Simulation summary

[DFT-HSE06] zinc-blende SiGe, hydrogen–hydrogen defect pair (H_i–H_i), long-range-ordered alloy: binding energy of the complex ((H_i–H_i)^0 from H_i^-1 + H_i^+1, energy released on pairing) = 1.90 eV
[DFT-HSE06] monoclinic ZrO2 [P21/c], Ca on Zr's site next to Sc on Zr's site: binding energy of the complex (Fermi level in the middle of the gap, energy released on pairing) = -0.29 eV, binding energy of the complex (Fermi level at the conduction band minimum, energy released on pairing) = -0.29 eV
[DFT-HSE06] monoclinic HfO2 [P21/c], Ca on Hf's site next to Ca on Hf's site (remark: the host may rearrange around Ca_Hf–Ca_Hf(0); the host may rearrange around Ca_Hf(0)): binding energy of the complex ((Ca_Hf–Ca_Hf)^0 from Ca_Hf^0 + Ca_Hf^0, energy released on pairing) = 0.36 eV
[DFT-HSE06] diamond cubic Si [Fd-3m], Sb on Si's site next to Sn on Si's site: binding energy of the complex ((Sb_Si–Sn_Si)^+1 from Sb_Si^+1 + Sn_Si^0, energy released on pairing) = 0.01 eV
[DFT-r2SCAN] CuAu-type InGaAs2, vacancy–tin defect pair (V_Ga–Sn_In), long-range-ordered alloy (remark: Sn_In–v_Ga can rearrange into a lower defect; v_Ga can rearrange into a lower defect): binding energy of the complex ((Sn_In–V_Ga)^-2 from Sn_In^+1 + V_Ga^-3, energy released on pairing) = 0.80 eV
[DFT-HSE06] C [Fd-3m], Sn on C's site next to Sn on C's site (remark: Sn_C–Sn_C(0) may not be converged): binding energy of the complex (Fermi level in the middle of the gap, energy released on pairing) = -4.51 eV, binding energy of the complex (neutral defects, energy released on pairing) = -4.51 eV
[PBE0] IGZO [P2/m, monoclinic], vacancy–aluminum defect pair (V_Ga–Al_Ga), long-range-ordered alloy (remark: Al_Ga–v_Ga can rearrange into a lower defect; v_Ga(-2) can rearrange into a lower defect; v_Ga can rearrange into a lower defect): binding energy of the complex ((Al_Ga–V_Ga)^-2 from Al_Ga^0 + V_Ga^-2, energy released on pairing) = 0.10 eV
[DFT-r2SCAN] bixbyite In2O3 [Ia-3], Sn on In's site next to a vacancy of In (remark: the host may rearrange around Sn_In–v_In(+2); the host may rearrange around v_In(+1)): binding energy of the complex ((Sn_In–V_In)^+2 from Sn_In^+1 + V_In^+1, energy released on pairing) = 0.09 eV
[DFT-HSE06] 2H-aluminum nitride, magnesium–carbon defect pair (Mg_Al–C_N) (remark: C_N–Mg_Al(+4) can rearrange into a lower defect; C_N–Mg_Al(+4) may not be converged; C_N(+4) may not be converged): binding energy of the complex ((C_N–Mg_Al)^+4 from C_N^+4 + Mg_Al^0, energy released on pairing) = 2.98 eV
[DFT-r2SCAN] zinc-blende InP [F-43m], P on In's site next to P on In's site: binding energy of the complex ((P_In–P_In)^+2 from P_In^+1 + P_In^+1, energy released on pairing) = 0.91 eV, binding energy of the complex ((P_In–P_In)^0 from P_In^0 + P_In^0, energy released on pairing) = 0.86 eV
[DFT-HSE06] sinoite (disilicon dinitride oxide), vacancy–carbon defect pair (V_N–C_N) (remark: C_N–v_N(0) can rearrange into a lower defect; C_N–v_N can rearrange into a lower defect; v_N can rearrange into a lower defect): binding energy of the complex ((C_N–V_N)^0 from C_N^-1 + V_N^+1, energy released on pairing) = 1.35 eV
[DFT-HSE06] 2H-tungsten disulfide, hydrogen–niobium defect pair (H_i–Nb_W): binding energy of the complex (Fermi level at the valence band maximum, energy released on pairing) = 0.80 eV, binding energy of the complex (Fermi level in the middle of the gap, energy released on pairing) = 0.80 eV, binding energy of the complex (neutral defects, energy released on pairing) = 1.82 eV